Computed values

Calculations on Fe2(OH)3Br (space group Pm) with r2SCAN+rVV10 yield a unit cell volume of 105.8 Å³, a number of atoms in the cell of 9 and a volume per atom of 11.75 Å³. Calculations on Hg4CBr4 (space group I4/mmm, No. 139) with PET-OMat-S (machine-learned potential) yield a unit cell volume of 419.8 Å³ and a number of formula units Z of 2. With r2SCAN+rVV10, we obtain for RaSi2O3S2 (space group Cmc2_1, No. 36) a unit cell volume of 690.2 Å³, a number of atoms in the cell of 32 and a volume per atom of 21.57 Å³. With optB86b-vdW, we obtain for Ta4AlC3 MAX phase a unit cell volume (Z = 2) of 204.5 Å³. With r2SCAN+rVV10, we obtain for La10Ru2Br15 (lanthanum ruthenium bromide) (space group P-1, No. 2) a unit cell volume (Z = 1) of 932.3 Å³. Calculations on CaRh (space group Pnma) with r2SCAN yield a unit cell volume of 191.0 Å³ and a number of atoms in the cell of 8. With PBEsol, we obtain for W2Mo3C5 (tungsten molybdenum carbide) (space group P-6m2, No. 187) a unit cell volume of 102.1 Å³, a number of formula units Z of 1 and a volume per atom of 10.21 Å³. Calculations on YSi3O (space group P-3m1, No. 164) with r2SCAN yield a unit cell volume (20 atoms) of 367.6 Å³. With MS0, we obtain for HfNb (space group Fd-3m) a unit cell volume of 309.3 Å³, a number of atoms in the cell of 16 and a volume per atom of 19.33 Å³. Calculations on HgZnSSe (space group P3m1, No. 156) with Stillinger-Weber (force field) yield a unit cell volume of 191.8 Å³ and a number of formula units Z of 2. With MACE-MPA-0 (machine-learned potential), we obtain for NiAs-type magnesium selenide (space group P6_3/mmc, No. 194) a unit cell volume (4 atoms) of 84.25 Å³. Calculations on CsCl-type NbRu with PBE yield a unit cell volume of 31.89 Å³ and a number of atoms in the cell of 2. Calculations on Ta2AlGe (tantalum aluminum germanide) (space group Immm, No. 71) with PBE yield a unit cell volume of 135.1 Å³ and a number of formula units Z of 2. Calculations on SrAu2 (space group P6/mmm) with SevenNet-l3i5 (machine-learned potential) yield a unit cell volume (Z = 1) of 78.84 Å³ and a volume per atom of 26.28 Å³. Calculations on BiSc3Nb4(PO4)8(SO4)4 (space group P1) with r2SCANh yield a unit cell volume of 988.0 Å³, a number of atoms in the cell of 68 and a volume per atom of 14.53 Å³. With PBEsol, we obtain for intermetallic SrAgIn2 (space group R3m, No. 160) a unit cell volume (hexagonal axes) of 331.9 Å³ and a number of atoms in the cell of 12.